Calculations on Se-site F in γ-gallium selenide (3a position with (x, y, z) = (0, 0, 0.29)) with r2SCAN+rVV10 with HSE06 band edges yield a (+1/0) defect level above the top of the valence band of 0.74 eV, a (+1/0) defect level below the bottom of the conduction band of 1.10 eV, a (0/-1) defect level above the top of the valence band of 0.81 eV and a (0/-1) defect level below the bottom of the conduction band of 1.03 eV.
Calculations on an O self-interstitial in high-temperature barium metasilicate with DD-RSH-CAM yield a (+1/0) defect level above the top of the valence band of 2.59 eV and a (+1/0) defect level below the bottom of the conduction band of 6.02 eV.
With r2SCAN+rVV10 with HSE06 band edges, we obtain for a Mo-on-S antisite defect in 3R-molybdenum disulfide (3a position with (x, y, z) = (0, 0, 0.25)) a (+1/0) defect level above the top of the valence band of 0.54 eV, a (+1/0) defect level below the bottom of the conduction band of 0.88 eV, a (0/-1) defect level above the top of the valence band of 0.85 eV and a (0/-1) defect level below the bottom of the conduction band of 0.57 eV.
Calculations on interstitial Ag in AgCu2PSe4 [I-42m] with HSE06 yield a (+1/0) defect level above the top of the valence band of 1.24 eV and a (+1/0) defect level below the bottom of the conduction band of 0.01 eV.